Simulation summary

Rb3Y3NpSe8 (R-3m)
functional: r²SCAN+rVV10
effective mass of electrons: 4.20 m_e

Cs4La3SmSe8 (R-3m)
functional: r²SCAN+rVV10
effective mass of electrons: 0.62 m_e

Cs2BaZn2Se3S (Cm)
functional: DFT (r2SCAN)
effective mass of electrons: 0.30 m_e

Ni5P6TeO24 (R3)
functional: r²SCAN+U
effective mass of electrons: 5.10 m_e

Tl2CuRhF6 (Fm-3m)
functional: DFT (r2SCAN)
effective mass of electrons: 0.84 m_e

C9H11NS3 (P1)
functional: DFT (LDA)
remark: doubtful
effective mass of electrons: 3.85 m_e

LiScIrP (F-43m)
functional: DFT (PBEsol)
remark: doubtful: the gap is so narrow that the bands may be inverted
effective mass of electrons: 0.18 m_e

LaScTcO6 (C2)
functional: DFT (r2SCAN)
effective mass of electrons: 6.00 m_e

Li2MnVF6 (R3)
functional: r²SCAN+U
effective mass of electrons: 0.62 m_e

BaNiPuO6 (P2_1/c)
functional: r²SCAN+U
effective mass of electrons: 5.10 m_e

LiBa2GaSe4 (P2_1/m)
functional: r²SCAN+rVV10
effective mass of electrons: 0.46 m_e

K2Er2PaS6 (C2/m)
functional: r²SCAN+rVV10
effective mass of electrons: 1.40 m_e

AcSbBr6 (C2/m)
functional: r²SCAN+rVV10
effective mass of electrons: 0.44 m_e

C6H6ONBr (P2_1)
functional: r²SCAN+rVV10
effective mass of electrons: 9.40 m_e

In6Al3GaP10 (Pm)
functional: DFT (r2SCAN)
effective mass of electrons: 0.18 m_e

Ag2PdP2O7 (C2/c)
functional: DFT (r2SCAN)
effective mass of electrons: 2.40 m_e

SiN2 (Pa-3), +2.4% uniaxial strain along [001], other dimensions held
functional: hybrid DFT (HSE06)
effective mass of electrons: 0.58 m_e

AcBr3 (P6_3/m)
functional: r²SCAN+rVV10
effective mass of electrons: 0.77 m_e

Ra3As2S8 (P-3m1)
functional: r²SCAN+rVV10
effective mass of electrons: 0.42 m_e

NaHCl2 (Pnnm), +4.5% uniaxial strain parallel to [010]
functional: DFT (r2SCAN)
effective mass of electrons: 0.42 m_e

Na3Sr3Bi2P (P-62m)
functional: r²SCAN+rVV10
effective mass of electrons: 0.14 m_e

YHCl2 (P6_3/mmc), +1% uniaxial strain parallel to [1-100]
functional: LDA (VWN)
effective mass of electrons: 0.76 m_e

BaGa2O4 (Fd-3m)
functional: LMBJ
effective mass of electrons: 0.41 m_e

Na2BeSiO4 (P21/c)
functional: DFT (r2SCAN)
effective mass of electrons: 0.49 m_e